First-principles data

r²SCAN run on intermetallic Zr6CoRh2 in Amm2 finished: perceptual lightness L* = 79, CIELAB a* (+ red, − green) = 1, b* (CIELAB color) = 1, CIELAB chroma C* = 2